Sc6Te2S [C2/m] was studied in r2SCAN, where its scandium 3d density of states at the Fermi energy per eV per scandium atom equals 0.92, its tellurium 5s density of states at the Fermi energy per eV per tellurium atom equals 0.008, its tellurium 5p density of states at the Fermi energy per eV per tellurium atom equals 0.056 and its sulfur 3p density of states at the Fermi energy per eV per sulfur atom equals 0.042.
Within r2SCAN, Ge1 P2 Zr6 [P-62m] is found to have a zirconium 4d density of states at the Fermi energy per eV per zirconium atom of 0.34, a germanium 4s density of states at the Fermi energy per eV per germanium atom of 0.006, a germanium 4p density of states at the Fermi energy per eV per germanium atom of 0.042 and a phosphorus 3p density of states at the Fermi energy per eV per phosphorus atom of 0.042.
Within r2SCAN, ScTiRuRh [P4mm] is found to have a scandium 3d density of states at the Fermi energy per eV per scandium atom of 0.19, a titanium 3d density of states at the Fermi energy per eV per titanium atom of 0.31, a ruthenium 4d density of states at the Fermi energy per eV per ruthenium atom of 0.094 and a rhodium 4d density of states at the Fermi energy per eV per rhodium atom of 0.22.
Cr1 Sb1 Se2 [R-3m] was studied in r2SCAN, where its chromium 3d density of states at the Fermi energy per eV per chromium atom equals 0.047, its antimony 5s density of states at the Fermi energy per eV per antimony atom equals 0.037, its antimony 5p density of states at the Fermi energy per eV per antimony atom equals 0.48 and its selenium 4p density of states at the Fermi energy per eV per selenium atom equals 0.038.
Within r2SCAN+rVV10, Pt1 Te5 [Cmmm] is found to have a platinum 5d density of states at the Fermi energy per eV per platinum atom of 0.21, a tellurium 5s density of states at the Fermi energy per eV per tellurium atom of 0.014 and a tellurium 5p density of states at the Fermi energy per eV per tellurium atom of 0.22.
Within r2SCAN, Cu2 Hf3 Zn7 [R-3m] is found to have a hafnium 5d density of states at the Fermi energy per eV per hafnium atom of 1.19, a copper 3d density of states at the Fermi energy per eV per copper atom of 0.093 and a zinc 3d density of states at the Fermi energy per eV per zinc atom of 0.016.
Ca3 Cu1 Ga3 Ge2 [P-62m] was studied in r2SCAN, where its calcium 3d density of states at the Fermi energy per eV per calcium atom equals 0.14, its copper 3d density of states at the Fermi energy per eV per copper atom equals 0.066, its gallium 4s density of states at the Fermi energy per eV per gallium atom equals 0.061, its gallium 4p density of states at the Fermi energy per eV per gallium atom equals 0.17, its germanium 4s density of states at the Fermi energy per eV per germanium atom equals 0.023 and its germanium 4p density of states at the Fermi energy per eV per germanium atom equals 0.20.
Ag3 Mg2 Y1 [P4/mmm] was studied in r2SCAN, where its yttrium 4d density of states at the Fermi energy per eV per yttrium atom equals 0.93 and its silver 4d density of states at the Fermi energy per eV per silver atom equals 0.040.
Within r2SCAN, Ba1 Ga2 Zn1 [R-3m] is found to have a barium 5d density of states at the Fermi energy per eV per barium atom of 0.82, a zinc 3d density of states at the Fermi energy per eV per zinc atom of 0.010, a gallium 4s density of states at the Fermi energy per eV per gallium atom of 0.027 and a gallium 4p density of states at the Fermi energy per eV per gallium atom of 0.39.
Sr2NiAuSn4 [Amm2] was studied in r2SCAN, where its strontium 4d density of states at the Fermi energy per eV per strontium atom equals 0.30, its nickel 3d density of states at the Fermi energy per eV per nickel atom equals 0.47, its gold 5d density of states at the Fermi energy per eV per gold atom equals 0.11, its tin 5s density of states at the Fermi energy per eV per tin atom equals 0.056 and its tin 5p density of states at the Fermi energy per eV per tin atom equals 0.34.
NbNi6Ga [P4/mmm] was studied in r2SCAN, where its niobium 4d density of states at the Fermi energy per eV per niobium atom equals 0.17, its nickel 3d density of states at the Fermi energy per eV per nickel atom equals 0.14, its gallium 4s density of states at the Fermi energy per eV per gallium atom equals 0.017 and its gallium 4p density of states at the Fermi energy per eV per gallium atom equals 0.21.
Within r2SCAN, Rh2 Sc3 Zn1 [P4/mmm] is found to have a scandium 3d density of states at the Fermi energy per eV per scandium atom of 0.42, a rhodium 4d density of states at the Fermi energy per eV per rhodium atom of 0.25 and a zinc 3d density of states at the Fermi energy per eV per zinc atom of 0.011.
Ru2 Si2 Y1 [I4/mmm] was studied in r2SCAN, where its yttrium 4d density of states at the Fermi energy per eV per yttrium atom equals 0.54, its ruthenium 4d density of states at the Fermi energy per eV per ruthenium atom equals 0.48 and its silicon 3p density of states at the Fermi energy per eV per silicon atom equals 0.17.
Fe3Rh [Fm-3m] was studied in r2SCAN, where its iron 3d density of states at the Fermi energy per eV per iron atom equals 0.24 and its rhodium 4d density of states at the Fermi energy per eV per rhodium atom equals 0.19.
Within r2SCAN+U+rVV10, Cl7 Cr1 In4 [C2/m] is found to have an indium 5s density of states at the Fermi energy per eV per indium atom of 0.41, an indium 5p density of states at the Fermi energy per eV per indium atom of 0.023, a chromium 3d density of states at the Fermi energy per eV per chromium atom of 0.25 and a chlorine 3p density of states at the Fermi energy per eV per chlorine atom of 0.13.
Within r2SCAN, Pd8 Rh1 Zn2 [C2/m] is found to have a rhodium 4d density of states at the Fermi energy per eV per rhodium atom of 2.00, a palladium 4d density of states at the Fermi energy per eV per palladium atom of 0.94 and a zinc 3d density of states at the Fermi energy per eV per zinc atom of 0.011.
Ba4SrSn3O12 [Im-3m] was studied in r2SCAN, where its barium 5d density of states at the Fermi energy per eV per barium atom equals 0.048, its strontium 4d density of states at the Fermi energy per eV per strontium atom equals 0.017, its tin 5s density of states at the Fermi energy per eV per tin atom equals 0.001, its tin 5p density of states at the Fermi energy per eV per tin atom equals 0.007 and its oxygen 2p density of states at the Fermi energy per eV per oxygen atom equals 0.84.
Within r2SCAN+rVV10, ThTe [Pm-3m] is found to have a thorium 6d density of states at the Fermi energy per eV per thorium atom of 0.47, a thorium 5f density of states at the Fermi energy per eV per thorium atom of 0.23, a tellurium 5s density of states at the Fermi energy per eV per tellurium atom of 0.002 and a tellurium 5p density of states at the Fermi energy per eV per tellurium atom of 0.023.
Co1 La6 Pt2 Rh1 [R3] was studied in r2SCAN, where its lanthanum 5d density of states at the Fermi energy per eV per lanthanum atom equals 0.83, its lanthanum 4f density of states at the Fermi energy per eV per lanthanum atom equals 0.091, its cobalt 3d density of states at the Fermi energy per eV per cobalt atom equals 0.42, its rhodium 4d density of states at the Fermi energy per eV per rhodium atom equals 0.18 and its platinum 5d density of states at the Fermi energy per eV per platinum atom equals 0.11.
Within r2SCAN, Ge2 Hf1 Y2 [P4/mbm] is found to have an yttrium 4d density of states at the Fermi energy per eV per yttrium atom of 0.55, a hafnium 5d density of states at the Fermi energy per eV per hafnium atom of 1.35, a germanium 4s density of states at the Fermi energy per eV per germanium atom of 0.008 and a germanium 4p density of states at the Fermi energy per eV per germanium atom of 0.19.
Within r2SCAN, YPd3Al2 [P63/mmc] is found to have an yttrium 4d density of states at the Fermi energy per eV per yttrium atom of 0.60, a palladium 4d density of states at the Fermi energy per eV per palladium atom of 0.18 and an aluminum 3p density of states at the Fermi energy per eV per aluminum atom of 0.34.
Pt1 Ru1 [P4/nmm] was studied in r2SCAN, where its ruthenium 4d density of states at the Fermi energy per eV per ruthenium atom equals 0.94 and its platinum 5d density of states at the Fermi energy per eV per platinum atom equals 0.60.
Au1 Cu2 Ge1 [Pnma] was studied in r2SCAN, where its copper 3d density of states at the Fermi energy per eV per copper atom equals 0.090, its gold 5d density of states at the Fermi energy per eV per gold atom equals 0.089, its germanium 4s density of states at the Fermi energy per eV per germanium atom equals 0.077 and its germanium 4p density of states at the Fermi energy per eV per germanium atom equals 0.38.
YScAg [I4mm] was studied in r2SCAN, where its yttrium 4d density of states at the Fermi energy per eV per yttrium atom equals 0.81, its scandium 3d density of states at the Fermi energy per eV per scandium atom equals 0.87 and its silver 4d density of states at the Fermi energy per eV per silver atom equals 0.062.